Calculated properties

RbTl₂AlF₆ (space group R-3m, no. 166)
functional: r2SCAN meta-GGA
principal component of the electric field gradient at the aluminum site: 0.28 ×10²¹ V/m²
EFG asymmetry (Al): 0.00
magnitude of the Al quadrupole coupling constant: 0.989 MHz
highest Al NQR frequency: 0.297 MHz
principal component of the electric field gradient at the fluorine site: 5.03 ×10²¹ V/m²
EFG asymmetry (F): 0.02